Calculated properties

Compound	Space group	Functional	Result
Rh7SnBi2Te2	C2/m	r²SCAN	density of states at the Fermi level 0.55 per eV per atom
Ta₄SiP	P4/mcc, tetragonal	r²SCAN	N(E_F) including spin-orbit coupling 0.64 per eV per atom; binding energy per atom relative to free atoms (SOC included) 7.01 eV per atom